Computed values

When mobile electrons in bismuth oxytelluride [I4/mmm, no. 139] is calculated with HSE06 + SOC, the maximum PF/τ at 300 K is 5.8 ×10¹⁰ W/(m K² s), the maximum PF/τ at 600 K is 19 ×10¹⁰ W/(m K² s) and the maximum PF/τ at 900 K is 34 ×10¹⁰ W/(m K² s).
When Cr4 Cu1 Mn1 Se8 [F-43m, no. 216] is calculated with DFT (r2SCAN), the elastic shear modulus is 27.2 GPa, the Young's modulus E is 72.9 GPa, the transverse contraction ratio is 0.34, the ρ is 5.48 g/cm³, the bulk modulus of elasticity is 76.4 GPa and the universal anisotropy index A^U is 0.04.
When Ag1 Ni2 Ti2 [P4/mbm, no. 127] is calculated with DFT (r2SCAN), the N_3d(EF) of Ti in states/(eV·Ti atom) is 1.30, the N_3d(EF) of Ni in states/(eV·Ni atom) is 0.39 and the N_4d(EF) of Ag in states/(eV·Ag atom) is 0.15.
When Ag2 Ge3 Y2 [Cmcm, no. 63] is calculated with DFT (r2SCAN), the 4p orbital population per Ge atom (occupied states) is 3.1 and the occupied Ge 4p band center relative to the Fermi level is -3.52 eV.